Hole-type charge carriers in Ag1 Ba1 La1 S2 Te1 (space group #63) was studied in r2SCAN+SOC, where its Seebeck coefficient at 300 K (doping 1e+18 per cm³) equals 546 μV/K, its Seebeck coefficient at 300 K (doping 1e+19 per cm³) equals 348 μV/K, its Seebeck coefficient at 300 K (doping 1e+20 per cm³) equals 155 μV/K and its Seebeck coefficient at 300 K (doping 1e+21 per cm³) equals 26 μV/K.
O8 Rb3 Sc1 V2 (space group #164) was studied in r²SCAN, where its formation energy equals -2.77 eV/atom.
Within r²SCAN, a-Te50Ge34Se16 (remark: a learned potential made the glass) is found to have a static dielectric constant of 19.720.
A substitutional calcium impurity at the barium site in Au1 Ba1 Ga1 Zn2 (space group #107) (1 in 5) was studied in r²SCAN, where its density of states within about 0.4 eV of the Fermi level equals 0.442 states/eV per atom.
Within GGA-PBEsol, neutral antisite gallium on the boron sublattice in B2 Ga1 In1 N4 (space group #121) (72-atom cell, from the pure elements) (remark: doubtful: the cell isn't fully relaxed) is found to have a formation energy of -0.20 eV.
Within r²SCAN, La2Bi4O9 (space group C2) is found to have a density of 8.25 g/cm³, an energy above competing phases of 58 meV/atom and a cohesive energy of 4.92 eV/atom.
Within HSEsol+SOC, Au1 Pd2 Sn1 (space group #156) is found to have a density of states within about 0.2 eV of the Fermi level of 0.360 states/eV per atom and a mean Fermi velocity of 6.162 10⁵ m/s.
strontium dioxide (SrO2) (space group #139) was studied in r2SCAN+rVV10, where its formation energy equals -2.16 eV/atom. Measurements on it find a formation enthalpy of -631.4 kJ/mol (298 K).